Calculated properties

PBEsol+DMFT gives AlCu<sub>4</sub>Ni<sub>2</sub> [R3m, No. 160] an electronic heat capacity coefficient γ of 12.082 mJ/(mol K²).

PBEsol+DMFT predicts that CrMoB<sub>2</sub> [Amm2, No. 38] has an electronic heat capacity coefficient γ of 7.156 mJ/(mol K²).

PBEsol+DMFT gives Heusler AlTiZr<sub>2</sub> (110) (7.2 Å thick) an electronic heat capacity coefficient γ of 36.924 mJ/(mol K²).

PBEsol+DMFT gives Al<sub>2</sub>NiCo [I4/mmm, No. 139] an electronic heat capacity coefficient γ of 7.916 mJ/(mol K²).

PBEsol+DMFT gives CoSe<sub>2</sub> [C2/m, No. 12] an electronic heat capacity coefficient γ of 2.901 mJ/(mol K²). Experiment gives CoSe2 (phase not stated) a Sommerfeld coefficient of 18 mJ/(mol K²) (single crystal).

PBEsol+DMFT predicts that WMo<sub>2</sub>B<sub>6</sub> [R-3m, No. 166] has an electronic heat capacity coefficient γ of 8.307 mJ/(mol K²).

PBEsol+DMFT gives PtNi<sub>3</sub> [I4/mmm, No. 139] an electronic heat capacity coefficient γ of 47.48 mJ/(mol K²).

PBEsol+DMFT predicts that the (100) surface of CaRhBi2 [P4/nmm] (9.0 Å film) has an electronic heat capacity coefficient γ of 3.612 mJ/(mol K²).